First-principles data

We ran GGA-PBEsol on trigonal C1 Ge6 Si1 (P3m1) and found that its unit cell volume is 157.2 Å³ and its number of formula units Z is 1.
When orthorhombic Co1 Mg1 O5 Zn3 (Imm2) is calculated with GGA-PBE, the unit cell volume (Z = 2) is 199.3 Å³.
We ran r²SCAN on rhombohedral Hg1 Mg1 Te5 Zn3 (R3m) and found that its unit cell volume (hexagonal axes) is 928.4 Å³, its number of formula units Z is 3 and its volume per atom is 30.95 Å³.
We ran HSE on hexagonal In1 S2 Sc1 (P6$_{3}$/mmc) and found that its unit cell volume is 180.8 Å³ and its number of formula units Z is 2.
When elpasolite Cs2LiYCl6 (Fm-3m) is calculated with GGA-PBE, the unit cell volume (Z = 4) is 1195 Å³ and the volume per atom is 29.88 Å³.
When orthorhombic La1 Pt2 Y1 (Amm2) is calculated with r²SCAN, the unit cell volume is 189.4 Å³ and the number of formula units Z is 2.
We ran LDA on orthorhombic tungsten disilicide (Pnma) and found that its unit cell volume is 166.7 Å³ and its number of atoms in the cell is 12.
We ran r²SCAN on tetragonal H4 Hf5 In2 (I4/mmm) and found that its unit cell volume is 334.0 Å³ and its number of formula units Z is 2.